At the HSE06 + SOC level, holes in ThRhSb (F-43m) shows a S at carrier concentration 1e+18 cm⁻³ and T = 300 K of 450 uV/K, a S at carrier concentration 1e+19 cm⁻³ and T = 300 K of 260 uV/K, a S at carrier concentration 1e+20 cm⁻³ and T = 300 K of 121 uV/K and a S at carrier concentration 1e+21 cm⁻³ and T = 300 K of 69 uV/K.
At the r2SCAN+rVV10 level, SrAgBiTe3 (P2_1/m) shows a pressure derivative of the band gap of 50.3 meV/GPa, a computed volume deformation potential of the band gap aV of -1.80 eV, a computed hydrostatic deformation potential of the lowest direct gap (dE/d ln V) of -2.46 eV and a B of 35.8 GPa.
At the r2SCAN+rVV10 level, Ba4Te3Se (Pmmm) (at 300 K) shows an a-axis phonon thermal conductivity κph of 4.3 W/mK, a LTC along the b-axis of 4.6 W/mK and a lattice part of the thermal conductivity along c of 4.3 W/mK.
At the r2SCAN level, Sb2O2Se (I4/mmm) shows an average volume per atom of 17 Å³/atom.
According to PBEsol+D3(BJ), CClAs (I4mm) (at 1.5 GPa) has a computed electronic band gap of 1.9 eV.
According to r2SCAN+rVV10, Ca7SCl12 (R-3) has an energy above the ground-state hull of 41 meV/atom, a cohesive energy (E_coh) of 4.45 eV/atom and a D_calc of 2.16 g/cm3.
According to r2SCAN+rVV10, a disordered solid solution of AgInxGa1−xTe2 (x = 0.9) (I-42d) has a mixing energy of 1.0 meV/atom, an alloy interaction parameter of 0.043 eV per shared site, a D_calc of 5.94 g/cm3 and a V/V_Vegard − 1 of 0.0 %.
According to r2SCAN, Ca2Ir3PtGe4 (P-4m2) has an interband imaginary permittivity ε″ at 0.5 eV of 52, an interband imaginary permittivity ε″ at 0.75 eV of 63, an interband imaginary permittivity ε″ at 1 eV of 43, an interband imaginary permittivity ε″ at 1.25 eV of 39, an interband imaginary permittivity ε″ at 1.5 eV of 31 and an interband imaginary permittivity ε″ at 2 eV of 11.
Experimentally, RuP4 (P21/c) has a density of 4.86 g/cm³ (r (CdP4 type), 298 K, X-ray density). According to r2SCAN+rVV10, alpha-ruthenium tetraphosphide has a D_calc of 4.86 g/cm3, a decomposition energy ΔEd (compound minus competing phases) of 16 meV/atom and a cohesive energy (E_coh) of 4.70 eV/atom.
According to BLYP, Sr4Au3Sb (I4/mmm) (-2% biaxial strain in the (001) plane) has a DOS within ~0.2 eV of EF of 0.576 states/eV per atom.
At the r2SCAN level, C14 ScFe2 (P63/mmc) shows a D_calc of 5.93 g/cm3, a decomposition energy ΔEd (compound minus competing phases) of 18 meV/atom, a cohesive energy (E_coh) of 4.60 eV/atom and a DOS(EF) of 0.69 per eV per atom.
According to r2SCAN+U+rVV10, CsMnGe2Br8 (P-1) has a 300 K effective density of valence-band states NV of 8.9e+19 cm^-3, an energy separation to the next valence band of the same spin of 0.05 eV and an energy offset to the valence-band maximum of the other spin channel of 0.11 eV.
According to r2SCAN+rVV10 with HSE06 band edges, a substitutional C impurity at the As site (CAs) in monoclinic silicon arsenide (site 4i at 0.33 0 0.33) has a charge-state transition level (0/-1) referenced to the VBM of 0.39 eV and a charge-state transition level (0/-1) under the CBM of 1.14 eV.
At the r2SCAN level, Mg2PtZn (Cmcm) shows an electronic density of states N(EF) with SO coupling of 0.34 per eV per atom and an E_coh (SOC) of 3.11 eV/atom.
At the HSE06 + SOC level, holes in NbSbO4 (Pna21) shows a S at carrier concentration 1e+18 cm⁻³ and T = 300 K of 671 uV/K, a S at carrier concentration 1e+19 cm⁻³ and T = 300 K of 473 uV/K, a S at carrier concentration 1e+20 cm⁻³ and T = 300 K of 275 uV/K and a S at carrier concentration 1e+21 cm⁻³ and T = 300 K of 86 uV/K.
According to r2SCAN, MgBe2S3 (Cc) has a NLO coefficient d_powder of 1.82 pm/V, a max. d_SHG (all polarizations parallel) of 2.67 pm/V and a Miller's delta of 0.041 pm/V.
According to r2SCAN+rVV10, Tc3Te4Cl (P-1) has an average Bader volume of Tc of 14.7 Å^3, an average Bader volume of Te of 31.9 Å^3 and an average Bader volume of Cl of 28.0 Å^3.
According to r2SCAN, the (110) CaNiGe2 surface (Cmcm) (terminated by Ca over Ge) has a surface formation energy of 0.9 J m⁻².
According to r2SCAN, Be2Sn2AsP3 (C2) (at 300 K) has a median free path ℓ of the phonons that carry heat of 400 nm, a median group speed of heat-conducting phonon modes of 2.9 km s⁻¹ and a τ_median of heat-conducting phonons of 130 ps.
At the r2SCAN level, KCrP2O5S2 (C2) shows an electric field gradient Vzz at K of 1.48 ×10²¹ V/m², an EFG asymmetry parameter η at the K site of 0.97, a magnitude of the K quadrupole coupling constant of 2.15 MHz, a position of the highest-frequency peak in the potassium NQR spectrum of 1.24 MHz, an electric field gradient Vzz at Cr of 2.69 ×10²¹ V/m² and an EFG asymmetry parameter η at the Cr site of 0.20.
At the r2SCAN level, YMg2SnN (P4/mmm) shows a (ρλ)_max (worst transport axis) of 998 ×10⁻¹⁶ Ω m².
At the PET-MAD-S 1.6+D3(BJ) (machine-learned potential) level, Ga2Se5 (I4/m) shows a Voigt–Reuss–Hill shear modulus of 24.31 GPa, a polycrystalline Young's modulus (Hill) of 57.13 GPa, an elastic stiffness c11 of 60.60 GPa, an elastic stiffness c12 of -0.19 GPa, an elastic stiffness c13 of 16.24 GPa and an elastic stiffness c33 of 89.55 GPa.
According to r2SCAN, Zr6Sn2C5 (P-3m1) has a D_calc of 6.90 g/cm3, a cohesive energy (E_coh) of 6.94 eV/atom and a DOS(EF) of 0.186 per eV per atom.
At the rVV10 level, LiH3SO (C2/m) (remark: doubtful) shows a hole effective mass mh* harmonically averaged over directions of 1.718 m_0.